Computed values

r2SCAN run on TmCuS2 in Pnma, No. 62 finished: mean longitudinal polar phonon = 33 meV